First-principles data

r²SCAN gives Y2PdGa6 (P-3m1) a mean Bader basin volume (Y) of 16.2 Å³, a mean Bader basin volume (Pd) of 20.4 Å³ and a mean Bader basin volume (Ga) of 18.9 Å³.
r2SCAN+U gives Pb3Fe4O9 (R-3) a largest atomic moment of 4.00 μB, a magnetisation of 0.11 T and a lead of parallel spins over the best other order of -248 meV per magnetic atom.